Compound & Space group & Case & Functional & Remark & Result \\
\hline
cobaltous sulfate & Cmcm, orthorhombic & calculated at 300 K & r2SCAN+U & - & phonon frequency below which 50% of the heat is carried for a grain size of 100 nm 103 1/cm; phonon frequency below which 90% of the heat is carried for a grain size of 100 nm 219 1/cm \\
YScAl & P63/mmc & - & r2SCAN meta-GGA & the magnetic order is undecided & largest atomic magnetic moment 0.19 μB; Js 0.10 T; magnitude of the spin polarisation of the Fermi-level density of states 41 %; lowest energy among non-FM spin configurations, referenced to FM 2 meV per magnetic atom \\
F2O6P2U & P-3m1, trigonal & - & r2SCAN+rVV10 shifted to the HSE06 gap & - & direct-transition absorption onset at α = 1 × 10⁴ cm⁻¹ 3.54 eV; calculated energy difference ΔE (absorption onset minus band gap) 0.11 eV; direct-transition absorption onset at α = 10 × 10⁴ cm⁻¹ 6.46 eV; 589 nm absorption coefficient due to k-conserving transitions 0.00 per μm; ideal solar cell efficiency for a 0.5 μm thick absorber with direct absorption only 0.4 % \\
As2CuO8Sr2 & C2/m, monoclinic & - & r2SCAN meta-GGA & - & vibrational Helmholtz energy A_vib at 50 K 67 meV atom⁻¹; vibrational Helmholtz energy A_vib at 100 K 64 meV atom⁻¹; vibrational Helmholtz energy A_vib at 200 K 52 meV atom⁻¹; vibrational Helmholtz energy A_vib at 298 K 32 meV atom⁻¹; vibrational Helmholtz energy A_vib at 600 K -64 meV atom⁻¹; vibrational Helmholtz energy A_vib at 1000 K -246 meV atom⁻¹ \\
Ag3As2Na2Rb & R-3m, rhombohedral & - & r2SCAN+rVV10 & - & formation energy -0.38 eV/atom \\
Na3PuRh3S8 & R-3m, rhombohedral & - & r2SCAN meta-GGA & - & calculated bandgap energy 0.63 eV \\
C54 titanium disilicide & Fddd, orthorhombic & (001) in-plane biaxial strain of -2.4% & HSE06 hybrid DFT & - & min. optical phonon freq. at Γ (imag. as negative) 205.1 1/cm \\
In7AlP8 & F-43m & - & r2SCAN+rVV10 & - & κL along a at 300 K (BTE, r2SCAN) 35.34 W m-1 K-1; κ_lat,b (300 K, BTE, r2SCAN) 35.34 W m-1 K-1; lattice thermal conductivity κL in the c direction at 300 K from the phonon BTE with the r2SCAN functional 35.34 W m-1 K-1; mean free path above which phonons carry half of the heat at 300 K (Boltzmann transport, r²SCAN) 469.5 nm; isotopically pure average lattice thermal conductivity at 300 K (r2SCAN, BTE) 35.55 W m-1 K-1; r2SCAN BTE 4ph share of heat-carrying phonon scattering at T = 300 K 19.2 % \\
Ru4B & P-3m1 & - & r2SCAN meta-GGA & - & net magnetic moment μ 0.00 μB/atom \\
Br2O2Re & I4/mmm, tetragonal & - & r2SCAN+rVV10 & - & formation energy -1.12 eV/atom \\
TiNiSi-type LaPtSn & Pnma & - & r2SCAN meta-GGA & - & volume-specific absorption cross-section σ_abs/V of a small sphere in H₂O (400–700 nm) 16 μm²/μm³; volume-specific absorption cross-section σ_abs/V of a small sphere in H₂O (700–1350 nm) 6.8 μm²/μm³ \\
PSbSnSr2 & P21/m, monoclinic & free carriers (electrons) & r2SCAN + SOC & The undoped crystal's own electrons and holes change the coefficient by 10 μV/K or more up to 10¹⁸ per cm³ at 900 K, and the second set's often at heavier doping and lower temperature too. Those values hang on the gap, and on giving electrons and holes the same relaxation time. r2SCAN usually makes a gap too narrow. HSE06 gives these bands a gap of 0.83 eV & maximum S²σ/τ at 300 K for abs(S) ≥ 100 μV/K 3.1 ×10¹⁰ W/(m K² s); maximum S²σ/τ at 600 K for abs(S) ≥ 100 μV/K 11 ×10¹⁰ W/(m K² s) \\